Computed values

crystal, symmetry, theory, n(Sc 3d) per atom summed over filled states, n(Ga 4s) per atom summed over filled states, band center ε_4s − E_VBM of occupied Ga states [eV], n(Ga 4p) per atom summed over filled states, n(S 3p) per atom summed over filled states, band center ε_3p − E_VBM of occupied S states [eV]
orthorhombic MgScGaS₄, Pnma, DFT-r2SCAN, 1.5, 0.9, -7.70, 1.7, 4.9, -2.05